- NbO (Pm-3m): r2SCAN meta-GGA plasma frequency ω_p 5.4 eV, rms Fermi velocity √⟨v_F²⟩ 0.63 ×10⁶ m/s, total density of states at E_F (spin up + spin down) 0.34 per eV per atom, electron-phonon coupling parameter λ_ep 0.52, λ_tr 0.56, λ_tr-weighted median phonon energy 22 meV
- DyOsB2 (Pnma): r2SCAN meta-GGA a-axis plasma energy 2.1 eV, ω_p (E ∥ b) 1.9 eV, c-axis plasma frequency 1.7 eV
- CaNiIn2 (Cmcm): r2SCAN meta-GGA a-axis plasma energy 4.7 eV, ω_p (E ∥ b) 3.7 eV, c-axis plasma frequency 5.5 eV
- SmMgPd (P-62m): r2SCAN meta-GGA a-axis plasma energy 3.0 eV, c-axis plasma frequency 3.9 eV